Calculated properties

## MgO24Ti10W (Immm, orthorhombic)
HSE results
volume of the unit cell (72 atoms): 751.0 Å³

## GeLaPd3 (Imma, orthorhombic)
HSE results
volume of the conventional unit cell: 400.8 Å³
number of atoms in the cell: 20

## AgNaSe4Y2 (P2/m, monoclinic)
HSE results
unit cell volume (Z = 1): 199.3 Å³

## Ir2NiTi (I-4m2, tetragonal)
GGA-PBEsol results
cell volume V: 106.5 Å³
number of formula units Z: 2
volume per atom: 13.31 Å³

## AsGa2In2Sb3 (P3m1, trigonal)
GGA-PBEsol results
volume of the conventional unit cell: 240.3 Å³
number of formula units Z: 1

## BaBi2O2Se3Sr (Cm, monoclinic)
HSE results
unit cell volume (18 atoms): 466.7 Å³

## Cu2Si2Y (Fmmm, orthorhombic)
GGA-PBEsol results
unit-cell volume: 305.1 Å³
number of formula units Z: 4
volume per atom: 15.25 Å³

## MgMnI4 (R-3m)
r2SCAN+rVV10 results
conventional cell volume (hexagonal axes): 609.3 Å³
number of atoms in the cell: 18
volume per atom: 33.85 Å³

## Al2Ga4N8ScY (I-4m2, tetragonal)
GGA-PBE results
volume of the unit cell (32 atoms): 403.4 Å³

## BiGaO8V2 (P-1, triclinic)
PET-OMAD-S (machine-learned potential) results
volume of the unit cell: 273.6 Å³
number of formula units Z: 2

## CdHg2S3 (P3m1)
GGA-PBEsol results
conventional cell volume: 150.8 Å³
number of formula units Z: 1
volume per atom: 25.14 Å³

## YAlSi2O7 (C2)
MACE-MPA-0 (machine-learned potential) results
unit cell volume (22 atoms): 248.3 Å³

## rhombohedral Sb2Te3 (R-3m)
optB86b-vdW results
unit cell volume (hexagonal axes): 489.0 Å³
number of atoms in the cell: 15

## SnGeO4 (Cmmm)
GGA-PBEsol results
conventional cell volume: 129.3 Å³
number of formula units Z: 2

## Ag2BaGeS4 (I222, orthorhombic)
r2SCAN+rVV10 results
unit cell volume (16 atoms): 373.0 Å³

## IrSnTi6 (Pm-3, cubic)
r²SCAN results
unit cell volume: 133.1 Å³
number of atoms in the cell: 8
volume per atom: 16.64 Å³

## GeNdNi2Si (I4mm, tetragonal)
r²SCAN results
unit-cell volume (Z = 2): 161.2 Å³
volume per atom: 16.12 Å³

## fcc platinum
r²SCAN results
unit cell volume: 61.73 Å³
number of atoms in the cell: 4

## Ca2NCl (calcium nitride chloride) (P-3m1, trigonal)
PBE+D3 results
unit-cell volume (Z = 1): 76.82 Å³

## PtTa5 (C2/m, monoclinic)
N12 results
volume of the conventional unit cell (12 atoms): 205.9 Å³

## Ga4InP4Sb (Cm, monoclinic)
r²SCAN results
volume of the unit cell: 456.7 Å³
number of formula units Z: 2
volume per atom: 22.83 Å³

## Ge3In5 (P2_1/m, monoclinic)
r²SCAN results
volume of the conventional unit cell (64 atoms): 1661 Å³
volume per atom: 25.96 Å³

## InNbO3 (R-3)
r2SCAN+rVV10 results
unit cell volume (hexagonal axes): 503.1 Å³
number of formula units Z: 6

## KMnPSe5 (C2/m, monoclinic)
r2SCAN+rVV10 results
unit cell volume (32 atoms): 856.6 Å³

## Hf2N2S (P-3m1, trigonal)
r²SCAN results
cell volume V (5 atoms): 71.20 Å³
volume per atom: 14.24 Å³

## CoRb3S3 (C2/m, monoclinic)
r²SCAN results
unit cell volume (28 atoms): 870.0 Å³
volume per atom: 31.07 Å³

## Bi7CaLa7O32Te (P1, triclinic)
r²SCAN results
volume of the unit cell (Z = 1): 702.2 Å³

## ordered HgAs1.5P0.5 (Pm, monoclinic)
r²SCAN results
unit cell volume: 160.4 Å³
number of atoms in the cell: 6

## LuAsO4 (lutetium orthoarsenate) (P4/nbm, tetragonal)
MACE-MPA-0 (machine-learned potential) results
cell volume: 137.4 Å³
number of atoms in the cell: 12

## H6MgRuSc (F-43m, cubic)
r²SCAN results
unit-cell volume (Z = 4): 294.1 Å³

## alpha-tricadmium diarsenide (I4_1/acd, tetragonal)
optB88-vdW results
unit cell volume (Z = 32): 4250 Å³
volume per atom: 26.56 Å³

## CoIr3 (Pm-3m, cubic)
HSE results
remark: doubtful: a missing or small moment may come from starting with too little spin, or none
conventional cell volume (Z = 1): 52.48 Å³